Calculated properties

According to r²SCAN, CuPt4Pd7 (space group P-3m1) has an E_hull of 23 meV per atom, an atomisation energy per atom of 4.65 eV per atom, a DOS at the Fermi level of 1.51 per eV per atom, a bare Sommerfeld coefficient of 42.6 mJ/(mol K²), a mass density of 14.86 g cm⁻³ and a formation energy with SOC of -0.037 eV per atom. According to r²SCAN, AcGa (space group Cmcm) has an E_hull of 0.0 meV per atom, an atomisation energy per atom of 3.80 eV per atom, a DOS at the Fermi level of 0.53 per eV per atom, a bare Sommerfeld coefficient of 2.48 mJ/(mol K²), a mass density of 7.94 g cm⁻³ and a formation energy with SOC of -0.622 eV per atom. At the r²SCAN level, Ga2Mg7 (space group P-31m) shows an E_hull of 86 meV per atom, an atomisation energy per atom of 1.99 eV per atom, a DOS at the Fermi level of 0.32 per eV per atom, a bare Sommerfeld coefficient of 6.84 mJ/(mol K²) and a mass density of 2.73 g cm⁻³. According to r²SCAN, Hf4ZnC2Bi (space group P-6m2) has an E_hull of 74 meV per atom, an atomisation energy per atom of 6.18 eV per atom, a DOS at the Fermi level of 0.44 per eV per atom, a bare Sommerfeld coefficient of 8.40 mJ/(mol K²), a mass density of 12.22 g cm⁻³ and a formation energy with SOC of -0.618 eV per atom. According to r²SCAN, VAs (space group I41md) has an E_hull of 121 meV per atom, an atomisation energy per atom of 4.31 eV per atom, a DOS at the Fermi level of 0.19 per eV per atom, a bare Sommerfeld coefficient of 0.92 mJ/(mol K²) and a mass density of 6.87 g cm⁻³. When VAs (Pnma) is measured, the density is 6.28 g/cm³. According to r²SCAN, ZrZnAl4 (space group Cmmm) has an E_hull of 96 meV per atom, an atomisation energy per atom of 3.84 eV per atom, a DOS at the Fermi level of 0.41 per eV per atom, a bare Sommerfeld coefficient of 5.88 mJ/(mol K²) and a mass density of 4.39 g cm⁻³. According to r²SCAN, HfAg6F12 (space group R-3) has an E_hull of 28 meV per atom, an atomisation energy per atom of 3.77 eV per atom, a DOS at the Fermi level of 0.46 per eV per atom, a bare Sommerfeld coefficient of 20.5 mJ/(mol K²), a mass density of 6.03 g cm⁻³ and a formation energy with SOC of -1.971 eV per atom. According to r²SCAN, Sn6Mg5 (space group Immm) has an E_hull of 152 meV per atom, an atomisation energy per atom of 2.58 eV per atom, a DOS at the Fermi level of 0.38 per eV per atom, a bare Sommerfeld coefficient of 10.0 mJ/(mol K²), a mass density of 5.11 g cm⁻³ and a formation energy with SOC of -0.023 eV per atom. According to r²SCAN, Sr2Mg6Ga3 (space group P-62m) has an E_hull of 71 meV per atom, an atomisation energy per atom of 2.25 eV per atom, a DOS at the Fermi level of 0.57 per eV per atom, a bare Sommerfeld coefficient of 14.7 mJ/(mol K²) and a mass density of 3.10 g cm⁻³. According to r²SCAN, Hf2BTe (space group R-3m) has an E_hull of 66 meV per atom, an atomisation energy per atom of 6.09 eV per atom, a DOS at the Fermi level of 0.39 per eV per atom, a bare Sommerfeld coefficient of 3.64 mJ/(mol K²), a mass density of 10.88 g cm⁻³ and a formation energy with SOC of -0.792 eV per atom. At the r²SCAN level, AlCa2 (space group Pnma) shows an E_hull of 36 meV per atom, an atomisation energy per atom of 2.76 eV per atom, a DOS at the Fermi level of 0.74 per eV per atom, a bare Sommerfeld coefficient of 5.22 mJ/(mol K²) and a mass density of 1.94 g cm⁻³. At the r²SCAN level, In2Pd2CaBa (space group P-3m1) shows an E_hull of 49 meV per atom, an atomisation energy per atom of 3.53 eV per atom, a DOS at the Fermi level of 0.64 per eV per atom, a bare Sommerfeld coefficient of 9.12 mJ/(mol K²) and a mass density of 6.47 g cm⁻³. According to r²SCAN, Al2InY (space group P4/mmm) has an E_hull of 64 meV per atom, an atomisation energy per atom of 3.85 eV per atom, a DOS at the Fermi level of 0.34 per eV per atom, a bare Sommerfeld coefficient of 3.20 mJ/(mol K²) and a mass density of 5.13 g cm⁻³. According to r2SCAN+U+rVV10, Rb3Ag2FeCl9 (space group P-3m1) has an E_hull of 11 meV per atom, a DOS at the Fermi level of 0.11 per eV per atom, a bare Sommerfeld coefficient of 3.9 mJ/(mol K²) and a mass density of 3.66 g cm⁻³. At the r²SCAN level, Nb2W3Mo2 (space group C2/m) shows an E_hull of 18 meV per atom, an atomisation energy per atom of 6.94 eV per atom, a DOS at the Fermi level of 0.45 per eV per atom, a bare Sommerfeld coefficient of 7.35 mJ/(mol K²), a mass density of 13.49 g cm⁻³ and a formation energy with SOC of -0.068 eV per atom. At the r²SCAN level, Ir3NiCa2Sb4 (space group P-4m2) shows an E_hull of 84 meV per atom, an atomisation energy per atom of 4.56 eV per atom, a DOS at the Fermi level of 0.51 per eV per atom, a bare Sommerfeld coefficient of 12.0 mJ/(mol K²), a mass density of 9.40 g cm⁻³ and a formation energy with SOC of -0.506 eV per atom.